Calculated properties

With DFT-r2SCAN, we obtain for BaAg5In (I-4m2, no. 119) an electric field gradient (EFG) V_zz at barium nuclei of -3.43 ×10²¹ V/m², an EFG asymmetry parameter η at the Ba site of 0.00, an unsigned quadrupole coupling constant (QCC) of Ba of 19.6 MHz, a highest ν_NQR(Ba) of 9.78 MHz, an electric field gradient (EFG) V_zz at indium nuclei of -0.85 ×10²¹ V/m² and an EFG asymmetry parameter η at the In site of 0.00.
Calculations on Ce2Ni3Si5 (Ibam, no. 72) with DFT-r2SCAN yield a bulk modulus K of 128 GPa.
Calculations on Fe2Pt (Immm, no. 71) with DFT-r2SCAN yield an average volume per atom of 13.4 A^3/atom.
With DFT-PBEsol, we obtain for Sr2Ga (Pnma) an E_f of -0.26 eV/atom.
With r²SCAN + spin-orbit coupling, we obtain for CrMn2B4 (Immm) a m_L(Cr) with spins along the a direction of -0.012 μB and an orbital magnetic moment of chromium with spins along the b axis of -0.012 μB.
Calculations on zirconium triselenide (ZrSe3) (P21/m, no. 11) (carriers: electrons) with DFT-HSE06 yield a minimum vertical separation between the two lowest conduction bands near the CBM (HSE06, up to 5 eV) of 0.19 eV.
Calculations on BaAl2Si2(11-20) (P-3m1, no. 164) with DFT-r2SCAN yield a surface formation energy of 0.68 J m⁻².
Calculations on Pt7CuBi2Sb2 (I4/mmm, no. 139) with DFT-r2SCAN yield a 6p orbital population per Bi atom (occupied states) of 3.0, a bismuth 6p band centre (filled states only, Fermi level at zero) of -3.57 eV, a 5s orbital population per Sb atom (occupied states) of 1.7, an antimony 5s band centre (filled states only, Fermi level at zero) of -9.86 eV, a 5p orbital population per Sb atom (occupied states) of 3.2 and an antimony 5p band centre (filled states only, Fermi level at zero) of -3.95 eV.
Calculations on V2MoO8 (Cmm2, no. 35) with r²SCAN+rVV10 yield a mean Bader charge on vanadium atoms of 2.32 e, a mean Bader charge on molybdenum atoms of 2.92 e and a mean Bader charge on oxygen atoms of -0.95 e.
With DFT-PBEsol, we obtain for KIrTe2 (P63/mmc, no. 194) an elastic stiffness constant C13 of 27.10 GPa, an elastic stiffness constant C33 of 50.13 GPa, an elastic stiffness constant C44 of 16.33 GPa, a VRH Poisson's ratio of 0.288, an aggregate compressional wave velocity V_P of 3.280 km/s and a S-wave velocity of the polycrystalline material of 1.789 km/s.
With DFT-r2SCAN, we obtain for Na3Gd(CO3)3 (Ama2) (at 300 K) a C_V of 2.28 MJ/(m³ K).
With r²SCAN+rVV10, we obtain for a-Si–O–N (36.1 at.% Si, 47.3 at.% O and 16.6 at.% N) (remark: a learned potential made the glass; the cells have voids) a mean Z*_N of -2.01 e, a mean Z*_O of -1.71 e and a mean Z*_Si of 3.17 e.